Simulation summary

[PBE] TiCaBaO4 (C2/m, #12): total spin moment = 0.00 μB/formula unit